Simulation summary

compound  symmetry  functional  remark  result
Hf3GeO8  I-42m  HISS+SOC  -  unit cell volume (24 atoms) 256.3 Å³; volume per atom 10.68 Å³
CsAlBr$_{4}$  #62  r²SCAN+rVV10  -  unit cell volume 875.8 Å³; number of atoms in the cell 24
Ta3W  P4/mmm  r²SCAN  -  unit cell volume 209.4 Å³; number of atoms in the cell 12; volume per atom 17.45 Å³
La2AlSi2  Immm  r²SCAN  -  unit cell volume (Z = 2) 235.9 Å³
CaIn$_{3}$  #221  r²SCAN  -  unit cell volume 103.0 Å³; number of atoms in the cell 4
Cs$_{2}$CaCd$_{2}$Se$_{4}$  #12  WC  -  unit cell volume 561.6 Å³; number of formula units Z 2
ZrTaSi  #62  GGA-PBEsol  -  unit cell volume 210.5 Å³; number of atoms in the cell 12
CaAg$_{2}$Sn$_{3}$  #191  r²SCAN  -  unit cell volume (6 atoms) 155.0 Å³
TaGe$_{2}$  #180  r²SCAN  -  unit cell volume (Z = 3) 144.2 Å³
VCrMn$_{4}$Ge$_{2}$C$_{2}$  #38  r²SCAN  -  unit cell volume (Z = 2) 236.6 Å³
BaSI  Immm  TPSS  -  unit cell volume 483.8 Å³; number of formula units Z 4
Co2SSe  P4mm  rev-vdW-DF2  -  unit cell volume 65.40 Å³; number of atoms in the cell 4
Ti$_{3}$Co$_{2}$NiSi$_{2}$Ge  #6  GGA-PBE  -  unit cell volume 119.7 Å³; number of formula units Z 1
CsFeSiO$_{4}$  #216  r²SCAN  -  unit cell volume (28 atoms) 519.7 Å³
Ca2BN2H  R-3m  PET-MAD-S 1.6 (machine-learned potential)  -  unit cell volume (hexagonal axes) 280.5 Å³; number of formula units Z 3; volume per atom 15.58 Å³
V$_{2}$O$_{3}$  #71  vdW-DF3-opt2  -  unit cell volume (Z = 2) 97.73 Å³
Mo(SO$_{4}$)$_{2}$  #2  r²SCAN+U+rVV10  -  unit cell volume (Z = 1) 142.0 Å³; volume per atom 12.91 Å³
CdZnS$_{2}$  #122  r²SCAN  -  unit cell volume 356.2 Å³; number of formula units Z 4
osbornite (TiN)  -  r²SCAN  -  unit cell volume 75.81 Å³; number of atoms in the cell 8
La$_{2}$Ru$_{2}$Al$_{3}$  #199  r²SCAN  -  unit cell volume 608.4 Å³; number of atoms in the cell 28
SrSn$_{2}$Se$_{5}$  #11  r²SCAN  -  unit cell volume (80 atoms) 2262 Å³
hexagonal ReB$_{2}$  #194  r²SCAN  -  unit cell volume 54.42 Å³; number of formula units Z 2
Ru3Sb  Pm-3m  MACE-MPA-0 (machine-learned potential)  -  unit cell volume (Z = 1) 61.73 Å³; volume per atom 15.43 Å³
Ti$_{4}$NbN$_{4}$  #87  r²SCAN  -  unit cell volume (Z = 2) 191.8 Å³
elpasolite K$_{2}$LiScF$_{6}$  -  r²SCAN+rVV10  -  unit cell volume (40 atoms) 523.6 Å³
Co3NiSi8  Pm-3m  r²SCAN  -  unit cell volume (12 atoms) 150.4 Å³
Sc$_{6}$SbAs$_{2}$Se$_{3}$  #12  r²SCAN  -  unit cell volume 509.9 Å³; number of atoms in the cell 24
CsVI$_{3}$  #194  SevenNet-0+D3(BJ) (machine-learned potential)  not the ground state  unit cell volume 379.2 Å³; number of formula units Z 2
MgPbSe2  P-3m1  GGA-PBEsol  -  unit cell volume 98.19 Å³; number of formula units Z 1
SrFe$_{3}$V$_{4}$O$_{12}$  #12  PBE+U  -  unit cell volume 428.4 Å³; number of atoms in the cell 40
CaAu$_{3}$In$_{3}$  #59  r²SCAN  -  unit cell volume 320.2 Å³; number of formula units Z 2; volume per atom 22.87 Å³
SiGe$_{3}$  #156  GFN1-xTB (tight binding)  -  unit cell volume 189.7 Å³; number of formula units Z 2